barium mercury oxide (BaHgO₂) in R3̄m was studied in PBEsol+D3(BJ), where its conventional cell volume (hexagonal axes) equals 269.4 Å³ and its number of formula units Z equals 3. yttrium gallium selenide (YGaSe₃) in Pnma was studied in GGA-PBEsol, where its conventional cell volume equals 446.3 Å³, its number of formula units Z equals 4 and its volume per atom equals 22.31 Å³.